DFT results

PET-OMAD-S (machine-learned potential) gives Mg2Ge4Te2SSe3 (Cm) a bulk modulus of 37 GPa. DFT (r2SCAN) gives GaY3OS (P2_1/m) a real part of the dielectric function at 633 nm of 0.53 and an imaginary relative permittivity (2nk) at 633 nm of 13. PBE0 predicts that wolframite-type MnMoO4 (P2/c) has a calculated band gap of 3.55 eV. HSE06+SOC predicts that scandium(III) telluride (Sc2Te3) (P2_1/m) has a thermoelectric power of the undoped crystal at room temperature of 256 μV/K, a thermoelectric power of the undoped crystal at 600 K of 122 μV/K and a thermoelectric power of the undoped crystal at 900 K of 87 μV/K. DFT (r2SCAN) predicts that a dilute Pd solute in PbOsO3 (Fd-3m) (remark: it replaces Pb; with a chemical potential of -0.82 eV for the replaced atom) has a heat of solution ΔH_sol from the pure element of 0.18 eV. r2SCAN+rVV10 shifted to the HSE06 gap gives CdCu2I2Br2 (P2) a n (λ = 589 nm, E at 46° to a) of 2.23, an index of refraction for b-polarized light (589 nm) of 2.23 and a RI at 589 nm (44° from the c axis) of 2.29. r2SCAN with HSE06's shift gives amorphous In83Sn17 oxide (remark: a learned potential made the glass) a refractive index at a wavelength of 633 nm of 2.146. DFT (r2SCAN) gives Pt7Sc3Si4 (C2/m) a shear modulus μ of 71.7 GPa, a Young's modulus of elasticity of 190 GPa, a negative ratio of transverse to axial strain of 0.33, a density ρ of 12 g/cc, a modulus of hydrostatic compression of 183 GPa and a universal anisotropy of 0.16. r2SCAN+rVV10 predicts that C5H4N2O2 (Pnma) has a hole effective mass along the a axis of 1.3 mₑ, a hole eff. mass (c direction) of 13 mₑ and a hole effective mass along [010] of 34 mₑ. r2SCAN with HSE06 band edges gives Sn on In's site in Ra2In2O5 (Ima2) (site 4a at 0 0 0.5, in the growth that favours it most) a formation energy at the VBM for charge state +1 of -1.33 eV and a formation energy at the VBM for charge state 0 of 0.55 eV. DFT (r2SCAN) predicts that Ba6Ga3O (P21) has a shortest Ba–O bond length of 2.45 Å, a closest Ga–Ga contact distance of 2.45 Å and a shortest Ba–Ga bond length of 3.32 Å. r2SCAN+rVV10 predicts that bismuth arsenate (BiAsO4) (C2/c) has a self-trapped hole (STH) level above Ev of 1.29 eV and a self-trapping energy of the hole polaron of 0.39 eV. r2SCAN+rVV10 gives GaCdHg2CuTe5 (C222_1) a density ρ of 6.80 g/cc, a signed distance to the hull of all other phases (positive above) of 18 meV per atom and an E_coh per atom of 2.53 eV atom⁻¹. r2SCAN+rVV10 gives Nb3SeI3Br4 (P3m1) an effective mass of electrons of 2.30 mₑ. r2SCAN+rVV10 predicts that Tl7RuP8O16F16 (C2/m) has a magnetization M of 0.02 μB per atom. PET-OMat-S (machine-learned potential) gives Zn3Pt (P4/mmm) a frequency of the lowest Γ-point optical mode (negative values denote imaginary frequencies) of 77.55 1/cm. DFT (r2SCAN) gives Zn2ScY2 (Immm) a magnetization M of 0.23 μB per atom. DFT (r2SCAN) gives GaCoFeMn (Pmmm) a shortest Fe–Ga bond length of 2.57 Å and a shortest Mn–Co bond length of 2.57 Å. DFT (r2SCAN) gives beta-rubidium silanide a me* at 17° from [10−1] of 0.44 mₑ, an electron effective mass me* along the b direction of 0.78 mₑ and a me* at 5° from [101] of 1.4 mₑ. DFT (r2SCAN) gives La2SrS2F4 (I4/mmm) an average on-site IFC (Sr) of 138 N/m, an average on-site IFC (La) of 142 N/m, an average on-site IFC (S) of 101 N/m and an average on-site IFC (F) of 74 N/m. DFT (r2SCAN) predicts that half-Heusler MnCoSb (F-43m) has a real part of the dielectric function at 633 nm of 11 and an imaginary relative permittivity (2nk) at 633 nm of 17. rSCAN predicts that SrY2H8 (P4/mmm) (remark: doubtful: it includes the strain energy of another functional's geometry) has a ΔEf of -0.51 eV atom⁻¹. DFT (r2SCAN) predicts that Sc3Se2S2 (C2/m) has an interband contribution to ε2 at 0.5 eV of 8.4, an interband contribution to ε2 at 0.75 eV of 5.7, an interband contribution to ε2 at 1 eV of 2.5, an interband contribution to ε2 at 1.25 eV of 1.3, an interband contribution to ε2 at 1.5 eV of 1.0 and an interband contribution to ε2 at 2 eV of 0.63. r2SCAN0+SOC gives NaTl3Br4 (Cmmm) (+1% uniaxial strain along [010]) a calculated band gap of 3.29 eV. r2SCAN+U predicts that CoAcNaO4 (P2_1/m) has a magnetization M of 0.00 μB per atom. DFT (r2SCAN) gives AgPd3Ca2Sb4 (P-4m2) an average Bader volume per Ca atom of 15.5 Å^3, an average Bader volume per Pd atom of 23.3 Å^3, an average Bader volume per Ag atom of 21.1 Å^3 and an average Bader volume per Sb atom of 27.3 Å^3. r2SCAN+U and HSE06 predicts that CrCoY2O6 (P2_1/c) has a strongest IR peak position of 497 1/cm, an IIR of the strongest band of 1419 km/mol, a total intensity of the IR-active modes of 8350 km/mol and a highest longitudinal-optic (LO) polar mode frequency of 714 1/cm. hybrid DFT (HSE06) gives CaBi6O4(AsO4)4 (P-1) a calculated lowest direct bandgap of 4.82 eV, a calculated energy gap including spin-orbit interaction of 4.23 eV and a calculated minimum vertical band gap in the presence of SOC of 4.32 eV. DFT (r2SCAN) gives InRu5Hf2B2 (P4/mbm) a reflectivity at 450 nm of 48 %, a reflectivity at 550 nm of 46 %, a reflectivity at 633 nm of 45 % and a reflectivity at 650 nm of 44 %. r2SCAN with HSE06 band edges gives the W vacancy in calcium magnesium tungstate (Ca2MgWO6) (P2_1/c) (remark: further charges may be stable) a (5-/6-) thermodynamic transition level above the valence band edge of 3.83 eV and a (5-/6-) thermodynamic transition level below the conduction band edge of 1.02 eV. DFT (r2SCAN) predicts that Pd3La2 (Cmce) has a mean net atomic charge of La from Bader analysis of 1.39 e and a mean net atomic charge of Pd from Bader analysis of -0.92 e. r2SCAN+rVV10 predicts that the 121Sb Mössbauer effect in KSbH2Br8 (P-1) has an isomer shift at Sb nuclei (InSb standard) of 2.54 mm/s, a Sb Mössbauer quadrupole coupling constant e²qQ of -0.85 mm/s, an electric field gradient (EFG) Vzz at antimony nuclei of 1.95 ×10²¹ V/m² and a ηQ(Sb) of 0.55.